| Formula | Theory | Remark | Result |
|---|---|---|---|
| tetragonal Ir₃Si(001)/trigonal La₂O₃(01-11) interface | r²SCAN+rVV10 | this method failed a lab check: work of separation | separation work 1.54 J/m² |
| Fm-3m Al(111) on Cmcm ZrSi(111), fit 4 | r²SCAN+rVV10 | - | separation work 2.17 J/m²; shortest interatomic distance across the interface 2.49 Å; CPD -0.0835 eV |
| hexagonal WS₂(0001)/orthorhombic KAuO₂(001) interface | r²SCAN+rVV10 | - | separation work 0.29 J/m²; shortest interatomic distance across the interface 3.16 Å; dipole-induced potential shift at the interface 2.63 eV |
| layered perovskite Ca₃Ti₂O₇(100)/tetragonal TmOI(001) interface | r²SCAN+rVV10 | - | separation work 0.33 J/m²; shortest interatomic distance across the interface 3.44 Å; dipole-induced potential shift at the interface 0.19 eV |
| Cmcm Pd3S(001) on C2/c MgGeO3(110) | r²SCAN+rVV10 | this method failed a lab check: work of separation | separation work 0.73 J/m² |
| Fm-3m HgF2(110) on F-43m AlP(110) | r²SCAN+rVV10 | - | separation work 3.03 J/m²; shortest interatomic distance across the interface 1.72 Å |
| Fm-3m Ag(100) on P42/mnm ZnF2(110) | r²SCAN+rVV10 | this method failed a lab check: work of separation | separation work 0.633 J/m² |
| Pnma Ir2Si(010) on P63/mmc MoS2(0001) | r²SCAN+rVV10 | this method failed a lab check: work of separation | separation work 1.34 J/m² |
| Fm-3m NbN(100) on I-43d Th3P4(100) | r²SCAN+rVV10 | this method failed a lab check: work of separation | separation work 1.30 J/m² |
| Pca21 ZrO2(110) on F-43m InAs(110) | r²SCAN+rVV10 | - | separation work 0.727 J/m²; shortest interatomic distance across the interface 2.09 Å; dipole-induced potential shift at the interface -1.45 eV |
| P63/mcm Y5Si3(10-10) on I41/amd Sn(100), fit 3 | r²SCAN+rVV10 | - | separation work 2.20 J/m²; shortest interatomic distance across the interface 2.79 Å; CPD -1.02 eV |
| tetragonal MgF₂(100)/orthorhombic CaSc₂O₄(001) interface | r²SCAN+rVV10 | - | separation work 1.82 J/m²; shortest interatomic distance across the interface 2.15 Å; dipole-induced potential shift at the interface 1.21 eV |
| cubic CdSe(100)/cubic ScN(100) interface | r²SCAN+rVV10 | - | separation work 0.79 J/m²; shortest interatomic distance across the interface 2.29 Å; dipole-induced potential shift at the interface 0.99 eV |
| rhombohedral Ni₃Se₂(01-12)/cubic MnO(100) interface | r²SCAN+rVV10 | this method failed a lab check: work of separation | separation work 0.519 J/m² |
| P21/m MoTe2(001) on P63/mmc Cr2AlC(0001) | r²SCAN+rVV10 | - | separation work 2.00 J/m²; shortest interatomic distance across the interface 2.45 Å; CPD 0.113 eV |
| orthorhombic BaPd(010)/cubic V₃Ge(110) interface | r²SCAN+rVV10 | - | separation work 1.86 J/m²; shortest interatomic distance across the interface 2.50 Å; CPD -1.67 eV |